With r²SCAN, we obtain for orthorhombic YAgSi in #62 an ε2 at 0.5 eV excluding the intraband (Drude) term of 14, an ε2 at 0.75 eV excluding the intraband (Drude) term of 14, an ε2 at 1 eV excluding the intraband (Drude) term of 19, an ε2 at 1.25 eV excluding the intraband (Drude) term of 23, an ε2 at 1.5 eV excluding the intraband (Drude) term of 24 and an ε2 at 2 eV excluding the intraband (Drude) term of 23.

Calculations on C15b-type YbCu4In with r²SCAN yield an ε2 at 3 eV excluding the intraband (Drude) term of 12 and an ε2 at 5 eV excluding the intraband (Drude) term of 4.7.

Calculations on tetragonal NiCu2Zn5 in #139 with r²SCAN yield an ε2 at 3 eV excluding the intraband (Drude) term of 12 and an ε2 at 5 eV excluding the intraband (Drude) term of 7.0.

Calculations on orthorhombic Zr5Ir6Zn in #71 with r²SCAN yield an ε2 at 0.5 eV excluding the intraband (Drude) term of 42, an ε2 at 0.75 eV excluding the intraband (Drude) term of 35, an ε2 at 1 eV excluding the intraband (Drude) term of 31, an ε2 at 1.25 eV excluding the intraband (Drude) term of 28, an ε2 at 1.5 eV excluding the intraband (Drude) term of 27 and an ε2 at 2 eV excluding the intraband (Drude) term of 24.

Calculations on cubic Dy4Ir7Ge6 in #229 with r²SCAN yield an ε2 at 3 eV excluding the intraband (Drude) term of 18 and an ε2 at 5 eV excluding the intraband (Drude) term of 11.

Calculations on monoclinic PtRhS4 in #12 with r²SCAN+rVV10 yield an ε2 at 3 eV excluding the intraband (Drude) term of 17 and an ε2 at 5 eV excluding the intraband (Drude) term of 4.8.

With r²SCAN, we obtain for orthorhombic MgGa2Al in #62 an ε2 at 3 eV excluding the intraband (Drude) term of 14 and an ε2 at 5 eV excluding the intraband (Drude) term of 2.6.

Calculations on tetragonal Ti5RuPd4 in #123 with r²SCAN yield an ε2 at 3 eV excluding the intraband (Drude) term of 13 and an ε2 at 5 eV excluding the intraband (Drude) term of 12.